Calculated properties

Crystal, Space group, Case, Theory, Remark, Result
TiO2, I41/amd, "Ru migration by the interstitial mechanism, anatase, charge +2", HSE06, -, migration barrier (in all three dimensions) 1.70 eV
HfO2, Pca21, "Cr migration by the interstitial mechanism, polar orthorhombic, charge 0, unpaired electrons: 2", HSE06, "If the spin changes on the way, to 4 unpaired electrons, the barrier in r2SCAN could be as low as 1.75 eV; If the spin changes on the way, to 4 unpaired electrons, the barrier in HSE06 could be as low as 1.60 eV", migration barrier (along [0 0 1]) 2.27 eV